Computed values

compound & symmetry & method & remark & magnetization M [μ_B/atom] \\
\hline
SrZnSbH & P3m1 & r²SCAN+rVV10 & - & 0.0 \\
Li2HgO2 & Fddd & HSE & - & 0.0 \\
Pt2SBr2 & I-4m2 & HSE06+D3 & - & 0.2 \\
AlBO$_3$ & P2$_1$/c & r²SCAN0 & - & 0.0 \\
TmHf$_5$NiSb$_2$ & Amm2 & r²SCAN & 4f moments left out & 0.0 \\
La$_2$MgBe$_2$Si$_2$O$_{10}$ & P2$_1$/c & r²SCAN & - & 0.0 \\
betaII-Li$_2$ZnSiO$_4$ & - & HSE & - & 0.0 \\
NiTa$_2$Se$_3$S$_2$ & Cmcm & r²SCAN+rVV10 & - & 0.0 \\
AuAlSi & F$\bar{4}$3m & r²SCAN+rVV10 & - & 0.0 \\
antiperovskite La$_3$InN & Pm$\bar{3}$m & r²SCAN+rVV10 & - & 0.0 \\
Sr2RhH5 & P4/nmm & r²SCAN & - & 0.0 \\
rock-salt RbH & Fm$\bar{3}$m & r²SCAN+rVV10 & - & 0.0 \\